Calculated properties

Crystal	Symmetry	Method	Result
C6H6ClN	P2_1/c	r²SCAN + SOC	valence-band spin-splitting energy 0.00 meV; valence-band linear Rashba/Dresselhaus spin-splitting coefficient 0.00 eV Å; conduction band spin-splitting energy 0.00 meV; coefficient α of the linear-in-k spin splitting in the conduction band 0.00 eV Å
Cs2ThBr4F2	C2/m	r²SCAN + SOC	valence-band spin-splitting energy 0.00 meV; valence-band linear Rashba/Dresselhaus spin-splitting coefficient 0.00 eV Å; conduction band spin-splitting energy 0.00 meV; coefficient α of the linear-in-k spin splitting in the conduction band 0.00 eV Å
Ga3Cu3Te4Se2	C2	r²SCAN + SOC	valence-band spin-splitting energy 2 meV; valence-band linear Rashba/Dresselhaus spin-splitting coefficient 0.21 eV Å; conduction band spin-splitting energy 5 meV; coefficient α of the linear-in-k spin splitting in the conduction band 0.48 eV Å
HfThN2Te	P2_1/m	r²SCAN + SOC	valence-band spin-splitting energy 0.00 meV; valence-band linear Rashba/Dresselhaus spin-splitting coefficient 0.00 eV Å; conduction band spin-splitting energy 0.00 meV; coefficient α of the linear-in-k spin splitting in the conduction band 0.00 eV Å
TaGaSr2O6	C2/m	r²SCAN + SOC	valence-band spin-splitting energy 0.00 meV; valence-band linear Rashba/Dresselhaus spin-splitting coefficient 0.00 eV Å; conduction-band split-off energy 0.36 eV; conduction band spin-splitting energy 0.00 meV; coefficient α of the linear-in-k spin splitting in the conduction band 0.00 eV Å
ZnSeO4	I-4	r²SCAN + SOC	valence-band spin-splitting energy 0.00 meV; conduction band spin-splitting energy 0.00 meV
K2CdSe2O6	R-3m	r²SCAN + SOC	valence-band spin-splitting energy 0.00 meV; valence-band linear Rashba/Dresselhaus spin-splitting coefficient 0.00 eV Å; conduction band spin-splitting energy 0.00 meV; coefficient α of the linear-in-k spin splitting in the conduction band 0.00 eV Å
C36H26N8	P-1	r²SCAN + SOC	valence-band spin-splitting energy 0.00 meV; valence-band linear Rashba/Dresselhaus spin-splitting coefficient 0.00 eV Å; conduction band spin-splitting energy 0.00 meV; coefficient α of the linear-in-k spin splitting in the conduction band 0.00 eV Å